r2SCAN gives hexagonal FeAu5 [P-62m] a reflectance at 450 nm of 57 %, a reflectance at 550 nm of 55 %, a reflectance at 633 nm of 66 % and a reflectance at 650 nm of 66 %. r2SCAN gives trigonal Lu3As2Se [P-3m1] a reflectance at 450 nm of 31 %, a reflectance at 550 nm of 27 %, a reflectance at 633 nm of 24 % and a reflectance at 650 nm of 22 %. r2SCAN predicts that LuCuGa2 [Cmcm] has a reflectance at 450 nm of 53 %, a reflectance at 550 nm of 59 %, a reflectance at 633 nm of 57 % and a reflectance at 650 nm of 57 %. r2SCAN gives cubic Ba3CaCu [Pm-3m] a reflectance at 450 nm of 37 %, a reflectance at 550 nm of 67 %, a reflectance at 633 nm of 69 % and a reflectance at 650 nm of 67 %.